Compound; Symmetry; Theory; Spin splitting of the valence band [meV]; k-linear spin-splitting coefficient of the valence band [eV Å]; Spin-orbit-induced spin splitting in the conduction band [meV]; CB spin-splitting coefficient α [eV Å]
AlNaAs2O7; P2_1/c; r2SCAN with spin–orbit coupling; 0.00; 0.00; 0.00; 0.00